Calculated properties

r²SCAN+rVV10 run on BaSr2Au (Cmcm) finished: absolute value of the nuclear quadrupole coupling constant of strontium = 11.6 MHz, highest Sr NQR frequency = 1.93 MHz
r²SCAN + spin-orbit coupling run on CsCdBr3 (P63/mmc), electrons finished: peak thermoelectric power factor per relaxation time at room temperature for a thermopower magnitude of 100 μV/K or more = 2.5 ×10¹⁰ W/(m K² s), peak thermoelectric power factor per relaxation time at 600 K for a thermopower magnitude of 100 μV/K or more = 7.2 ×10¹⁰ W/(m K² s), peak thermoelectric power factor per relaxation time at 900 K for a thermopower magnitude of 100 μV/K or more = 22 ×10¹⁰ W/(m K² s)
DFT (r2SCAN) run on melilite-type Ba₂MgGe₂O₇, T/K = 300 finished: frequency at which the normalised accumulated lattice thermal conductivity for 100 nm crystallites reaches 50% = 53 cm⁻¹, frequency at which the normalised accumulated lattice thermal conductivity for 100 nm crystallites reaches 90% = 311 cm⁻¹
DFT (r2SCAN) run on LaTc₂Al₂B (P4/mmm) finished: calculated band gap = 0.00 eV
DFT (r2SCAN) run on Ca2WN3 (P-1), at 600 K finished: percentage ratio of third-order to harmonic forces under classical thermal sampling = 21, % of heat-carrying phonon scattering from 4ph processes = 18, Wigner coherence term as a percentage of total κL = 29
r²SCAN + spin-orbit coupling run on RbZnBe₃F₉ (P6̄c2), electron carriers finished: (PF/τ)_max (300 K) = 3.2 ×10¹⁰ W/(m K² s)
DFT (r2SCAN) run on Fr₂CuF₆ (Fm3̄m), neutral F self-interstitial, 36-atom host supercell finished: maximum spin magnetic moment on a single atom = 0.585 μB
r²SCAN+rVV10 run on amorphous germanium-antimony-tellurium-selenium (29 at.% Ge, 19 at.% Sb, 23 at.% Te and 29 at.% Se) (remark: a learned potential made the glass) finished: density d = 5.28 g/cc
DFT (r2SCAN) run on Na₂B₂S₅ (Pnma) finished: stiffness matrix element C11 = 33.5 GPa, stiffness matrix element C12 = 4.8 GPa, stiffness matrix element C13 = 16.7 GPa, stiffness matrix element C22 = 26.4 GPa, stiffness matrix element C23 = 6.6 GPa, stiffness matrix element C33 = 37.0 GPa
DFT (r2SCAN) run on MoPd₆Cu (P4/mmm) finished: g(EF) = 0.54 per eV per atom
DFT (r2SCAN) run on yttrium hydroxide sulfate (P2₁/c) finished: E_hull = 0.0 meV per atom, cohesive energy per atom = 5.24 eV per atom, ρ_calc = 3.79 g/cc
r²SCAN+rVV10 run on C₈H₇KO₂S (P2₁/c) finished: incompressibility = 15 GPa
DFT (r2SCAN) run on Cs₂KZn₂F₇ (I4/mmm) finished: ΔHf = -2.83 eV per atom
hybrid DFT (HSE06) run on Ba3TmRu2O9 (P63/mmc) finished: high-frequency dielectric constant = 5.64, refr. index = 2.37, birefringence δ = 0.532, normal-incidence reflectance below the band gap = 0.166, electronic polarizability = 31.2 Å³ per formula unit
DFT (r2SCAN) run on ScFeGe (P-62m) finished: ΔHf = -0.57 eV per atom
r²SCAN+rVV10 run on C10H8N2O7P2Sn3 (P-1) finished: electron density-of-states effective mass = 3.5 m₀, conduction-band effective DOS at room temperature = 1.6e+20 cm^-3, energy separation between the two lowest conduction bands = 0.02 eV, hole mass = 1.7 m₀, hole DOS mass mdh = 4.6 m₀, effective density of states for holes at room temperature = 2.5e+20 cm^-3